Computed values

DFT-r2SCAN predicts that MgTa4Ir5 [P4/mmm] has a 11 component of the elastic stiffness tensor in Voigt notation of 357 GPa, a 12 component of the elastic stiffness tensor in Voigt notation of 192 GPa, a 13 component of the elastic stiffness tensor in Voigt notation of 178 GPa, a 33 component of the elastic stiffness tensor in Voigt notation of 346 GPa, a 44 component of the elastic stiffness tensor in Voigt notation of 128 GPa and a 66 component of the elastic stiffness tensor in Voigt notation of 68.7 GPa. r2SCAN+U gives SrCoTaO5 [C2/c] (remark: elastically unstable) a 11 component of the elastic stiffness tensor in Voigt notation of 148 GPa, a 12 component of the elastic stiffness tensor in Voigt notation of 69.7 GPa, a 13 component of the elastic stiffness tensor in Voigt notation of 75.3 GPa, a 22 component of the elastic stiffness tensor in Voigt notation of 254 GPa, a 23 component of the elastic stiffness tensor in Voigt notation of 98.0 GPa and a 33 component of the elastic stiffness tensor in Voigt notation of 235 GPa. DFT-r2SCAN gives Ru2ZrSi [Fm-3m] a 11 component of the elastic stiffness tensor in Voigt notation of 427 GPa, a 12 component of the elastic stiffness tensor in Voigt notation of 141 GPa and a 44 component of the elastic stiffness tensor in Voigt notation of 96.4 GPa. r2SCAN+rVV10 predicts that BaLaAgSeS2 [Cmcm] (remark: elastically unstable) has a 11 component of the elastic stiffness tensor in Voigt notation of 107 GPa, a 12 component of the elastic stiffness tensor in Voigt notation of 36.1 GPa, a 13 component of the elastic stiffness tensor in Voigt notation of 21.7 GPa, a 22 component of the elastic stiffness tensor in Voigt notation of 64.2 GPa, a 23 component of the elastic stiffness tensor in Voigt notation of 25.0 GPa and a 33 component of the elastic stiffness tensor in Voigt notation of 80.5 GPa.